{"formula": "aktashite (Hg₃Cu₆As₄S₁₂)", "xc": "DFT (r2SCAN)", "shear elastic modulus [GPa]": 24.0, "Young's modulus E [GPa]": 63.7, "negative ratio of transverse to axial strain": 0.33, "theoretical density [g/cc]": 5.41, "bulk modulus (K) [GPa]": 61.2, "universal elastic anisotropy (AU)": 0.83, "lab value": "density 5.5 g/cm³ (aktashite, experimental density)"}